* Y2NiSi (P21/m): r2SCAN (remark: metallic, and in good metals electrons carry most of the heat) Pugh's ratio B/G 1.91, vl 5.19 km s⁻¹, shear-wave speed cs 2.88 km s⁻¹, vm 3.21 km s⁻¹, TD 344 K, minimal lattice thermal conductivity (k_min) 0.79 W/(m·K)
* AgCu3Mn4O12 (Im-3): r²SCAN+U Pugh's ratio B/G 2.10, vl 7.34 km s⁻¹, shear-wave speed cs 3.96 km s⁻¹, vm 4.42 km s⁻¹, TD 625 K, minimal lattice thermal conductivity (k_min) 1.9 W/(m·K)
* MnCu4In (F-43m): r2SCAN (remark: metallic, and in good metals electrons carry most of the heat) Pugh's ratio B/G 2.49, vl 4.75 km s⁻¹, shear-wave speed cs 2.43 km s⁻¹, vm 2.72 km s⁻¹, TD 338 K, minimal lattice thermal conductivity (k_min) 0.93 W/(m·K)
* WFe5 (P4/mmm): r2SCAN (remark: metallic, and in good metals electrons carry most of the heat) Pugh's ratio B/G 2.79, vl 5.23 km s⁻¹, shear-wave speed cs 2.58 km s⁻¹, vm 2.89 km s⁻¹, TD 374 K, minimal lattice thermal conductivity (k_min) 1.1 W/(m·K)
* Hf2Pd3Pt (P4mm): r2SCAN (remark: metallic, and in good metals electrons carry most of the heat) Pugh's ratio B/G 3.68, vl 4.14 km s⁻¹, shear-wave speed cs 1.85 km s⁻¹, vm 2.09 km s⁻¹, TD 242 K, minimal lattice thermal conductivity (k_min) 0.66 W/(m·K)
* YMgPt4Al2 (R-3m): r2SCAN (remark: metallic, and in good metals electrons carry most of the heat) Pugh's ratio B/G 2.68, vl 4.23 km s⁻¹, shear-wave speed cs 2.11 km s⁻¹, vm 2.37 km s⁻¹, TD 274 K, minimal lattice thermal conductivity (k_min) 0.71 W/(m·K)
* TaFe2B4 (Immm): r2SCAN (remark: metallic, and in good metals electrons carry most of the heat) Pugh's ratio B/G 1.25, vl 7.52 km s⁻¹, shear-wave speed cs 4.69 km s⁻¹, vm 5.16 km s⁻¹, TD 749 K, minimal lattice thermal conductivity (k_min) 2.2 W/(m·K)
* Zr5Ru4Ir (P4/mmm): r2SCAN (remark: metallic, and in good metals electrons carry most of the heat) Pugh's ratio B/G 2.45, vl 5.48 km s⁻¹, shear-wave speed cs 2.82 km s⁻¹, vm 3.15 km s⁻¹, TD 362 K, minimal lattice thermal conductivity (k_min) 0.92 W/(m·K)
* ordered Ba0.5Ca0.5PtSn2 (Amm2): r2SCAN (remark: metallic, and in good metals electrons carry most of the heat) Pugh's ratio B/G 2.50, vl 3.30 km s⁻¹, shear-wave speed cs 1.68 km s⁻¹, vm 1.89 km s⁻¹, TD 191 K, minimal lattice thermal conductivity (k_min) 0.43 W/(m·K)
* MgCdSeS (P3m1): r²SCAN+rVV10 Pugh's ratio B/G 3.50, vl 4.40 km s⁻¹, shear-wave speed cs 2.00 km s⁻¹, vm 2.26 km s⁻¹, TD 228 K, minimal lattice thermal conductivity (k_min) 0.54 W/(m·K)
* Cs4Au6S5 (P31m): r²SCAN+rVV10 Pugh's ratio B/G 2.45, vl 2.02 km s⁻¹, shear-wave speed cs 1.04 km s⁻¹, vm 1.16 km s⁻¹, TD 110 K, minimal lattice thermal conductivity (k_min) 0.23 W/(m·K)
* ordered BaHf0.5Ti0.5N2 (P4mm): r2SCAN Pugh's ratio B/G 2.39, vl 5.03 km s⁻¹, shear-wave speed cs 2.61 km s⁻¹, vm 2.92 km s⁻¹, TD 339 K, minimal lattice thermal conductivity (k_min) 0.87 W/(m·K)
* NbFeRuGa (F-43m): r2SCAN Pugh's ratio B/G 1.73, vl 6.10 km s⁻¹, shear-wave speed cs 3.49 km s⁻¹, vm 3.88 km s⁻¹, TD 481 K, minimal lattice thermal conductivity (k_min) 1.3 W/(m·K)
* DyRhGe2 (Immm): r2SCAN (remark: metallic, and in good metals electrons carry most of the heat) Pugh's ratio B/G 2.29, vl 4.64 km s⁻¹, shear-wave speed cs 2.44 km s⁻¹, vm 2.73 km s⁻¹, TD 306 K, minimal lattice thermal conductivity (k_min) 0.75 W/(m·K)
* AlTi2VO6 (P1): r²SCAN+U Pugh's ratio B/G 2.29, vl 8.73 km s⁻¹, shear-wave speed cs 4.59 km s⁻¹, vm 5.13 km s⁻¹, TD 709 K, minimal lattice thermal conductivity (k_min) 2.1 W/(m·K)
* Ca4Ta2O9 (P63/m): r2SCAN Pugh's ratio B/G 2.05, vl 5.79 km s⁻¹, shear-wave speed cs 3.15 km s⁻¹, vm 3.51 km s⁻¹, TD 435 K, minimal lattice thermal conductivity (k_min) 1.2 W/(m·K)
* La2Ir4AlSi3 (P-4m2): r2SCAN (remark: metallic, and in good metals electrons carry most of the heat) Pugh's ratio B/G 2.87, vl 4.80 km s⁻¹, shear-wave speed cs 2.34 km s⁻¹, vm 2.63 km s⁻¹, TD 300 K, minimal lattice thermal conductivity (k_min) 0.77 W/(m·K)
* SrMgF4 (Cmcm): r2SCAN Pugh's ratio B/G 1.71, vl 5.20 km s⁻¹, shear-wave speed cs 2.98 km s⁻¹, vm 3.31 km s⁻¹, TD 414 K, minimal lattice thermal conductivity (k_min) 1.1 W/(m·K)
* Sr2CaSn9 (P4/mmm): r2SCAN (remark: metallic, and in good metals electrons carry most of the heat) Pugh's ratio B/G 1.76, vl 3.58 km s⁻¹, shear-wave speed cs 2.04 km s⁻¹, vm 2.27 km s⁻¹, TD 222 K, minimal lattice thermal conductivity (k_min) 0.46 W/(m·K)
* KScMo2O8 (potassium scandium molybdate) (P-3m1): r2SCAN Pugh's ratio B/G 1.81, vl 4.44 km s⁻¹, shear-wave speed cs 2.50 km s⁻¹, vm 2.78 km s⁻¹, TD 320 K, minimal lattice thermal conductivity (k_min) 0.78 W/(m·K)
* Mg2FeTa2O8 (C2/c): r²SCAN+U Pugh's ratio B/G 2.24, vl 5.88 km s⁻¹, shear-wave speed cs 3.11 km s⁻¹, vm 3.48 km s⁻¹, TD 462 K, minimal lattice thermal conductivity (k_min) 1.3 W/(m·K)
* beta-Y2NCl3: r2SCAN Pugh's ratio B/G 1.41, vl 3.84 km s⁻¹, shear-wave speed cs 2.32 km s⁻¹, vm 2.57 km s⁻¹, TD 269 K, minimal lattice thermal conductivity (k_min) 0.58 W/(m·K)
* Hf5CoRu4 (P4/mmm): r2SCAN (remark: metallic, and in good metals electrons carry most of the heat) Pugh's ratio B/G 1.95, vl 4.92 km s⁻¹, shear-wave speed cs 2.71 km s⁻¹, vm 3.02 km s⁻¹, TD 352 K, minimal lattice thermal conductivity (k_min) 0.88 W/(m·K)
* Bi2FeTiO6 (P1): r²SCAN+U Pugh's ratio B/G 2.67, vl 4.12 km s⁻¹, shear-wave speed cs 2.06 km s⁻¹, vm 2.31 km s⁻¹, TD 293 K, minimal lattice thermal conductivity (k_min) 0.83 W/(m·K)
* Ba3MnRu2O9 (P-3m1): r²SCAN+U Pugh's ratio B/G 1.88, vl 6.04 km s⁻¹, shear-wave speed cs 3.37 km s⁻¹, vm 3.75 km s⁻¹, TD 471 K, minimal lattice thermal conductivity (k_min) 1.3 W/(m·K)
* CuIrSiS4 (Imma): r2SCAN Pugh's ratio B/G 1.74, vl 5.96 km s⁻¹, shear-wave speed cs 3.40 km s⁻¹, vm 3.78 km s⁻¹, TD 441 K, minimal lattice thermal conductivity (k_min) 1.1 W/(m·K)
* Pd12PtAu3 (P4/mmm): r2SCAN (remark: metallic, and in good metals electrons carry most of the heat) Pugh's ratio B/G 3.67, vl 4.22 km s⁻¹, shear-wave speed cs 1.89 km s⁻¹, vm 2.13 km s⁻¹, TD 254 K, minimal lattice thermal conductivity (k_min) 0.72 W/(m·K)
* Cu2BeSiS4 (I-42m): r2SCAN Pugh's ratio B/G 2.07, vl 6.50 km s⁻¹, shear-wave speed cs 3.52 km s⁻¹, vm 3.93 km s⁻¹, TD 459 K, minimal lattice thermal conductivity (k_min) 1.2 W/(m·K)
* Rh2MoO6 (P-31m): r2SCAN Pugh's ratio B/G 2.27, vl 7.72 km s⁻¹, shear-wave speed cs 4.07 km s⁻¹, vm 4.55 km s⁻¹, TD 621 K, minimal lattice thermal conductivity (k_min) 1.9 W/(m·K)
* CoPdZn6 (P4/mmm): r2SCAN (remark: metallic, and in good metals electrons carry most of the heat) Pugh's ratio B/G 2.72, vl 4.66 km s⁻¹, shear-wave speed cs 2.31 km s⁻¹, vm 2.60 km s⁻¹, TD 326 K, minimal lattice thermal conductivity (k_min) 0.92 W/(m·K)
* ZrTiPdCu (P4mm): r2SCAN (remark: metallic, and in good metals electrons carry most of the heat) Pugh's ratio B/G 2.36, vl 5.30 km s⁻¹, shear-wave speed cs 2.76 km s⁻¹, vm 3.09 km s⁻¹, TD 362 K, minimal lattice thermal conductivity (k_min) 0.93 W/(m·K)
* SrCaMgSi2O7 (P21): r2SCAN Pugh's ratio B/G 2.09, vl 6.77 km s⁻¹, shear-wave speed cs 3.66 km s⁻¹, vm 4.08 km s⁻¹, TD 513 K, minimal lattice thermal conductivity (k_min) 1.4 W/(m·K)